First-principles data

r²SCAN gives neutral Zn on the Ge site (site 1 of 3) in SnZn$_3$Sr$_2$Ge$_4$ (P$\bar{4}$m2) (30-atom cell) a mean density of states in a window of roughly ±0.4 eV centred on E$_F$ of 0.255 states/eV per atom.